{"compound": "Li2CdMoF8", "space_group": "C2/m", "method": "r2SCAN+U", "cell volume V [Å³]": 296.4, "number of atoms in the cell": 24, "volume per atom [Å³]": 12.35}
{"compound": "NbRu2Li", "space_group": "Fm-3m", "method": "PET-OMat-S (machine-learned potential)", "cell volume V (Z = 4) [Å³]": 229.5}
{"compound": "Al2O (aluminum(I) oxide)", "space_group": "Fm-3m, cubic", "method": "DFT (r2SCAN)", "cell volume V (Z = 4) [Å³]": 182.5, "volume per atom [Å³]": 15.21}
{"compound": "Ba2CdP2", "space_group": "Cmc2_1, orthorhombic", "method": "DFT (PBEsol)", "cell volume V (Z = 4) [Å³]": 590.3, "volume per atom [Å³]": 29.51}
{"compound": "Pt2GaAl2", "space_group": "P-3m1, trigonal", "method": "rev-vdW-DF2", "cell volume V [Å³]": 81.50, "number of formula units Z": 1, "volume per atom [Å³]": 16.30}
{"compound": "L12 Pt3Mg", "method": "HISS", "cell volume V (Z = 1) [Å³]": 59.56}
{"compound": "CaLa2Cd3", "space_group": "P4/mmm, tetragonal", "method": "hybrid DFT (HSE06)", "cell volume V [Å³]": 181.4, "number of atoms in the cell": 6}
{"compound": "Cs2CaSe2", "space_group": "Ibam, orthorhombic", "method": "DFT (PBEsol)", "cell volume V (20 atoms) [Å³]": 808.7, "volume per atom [Å³]": 40.44}
{"compound": "PbYBiZrO6", "space_group": "P2/c", "method": "r2SCAN+rVV10", "cell volume V [Å³]": 301.4, "number of atoms in the cell": 20}
{"compound": "Heusler MgNi2In", "space_group": "Fm-3m, cubic", "method": "DFT (r2SCAN)", "cell volume V (Z = 4) [Å³]": 229.0, "volume per atom [Å³]": 14.31}
{"compound": "galena (lead sulfide)", "method": "revTPSS", "cell volume V [Å³]": 212.7, "number of formula units Z": 4}
{"compound": "TaAl5", "space_group": "P6322", "method": "PET-OMat-S (machine-learned potential)", "cell volume V [Å³]": 195.7, "number of formula units Z": 2, "volume per atom [Å³]": 16.31}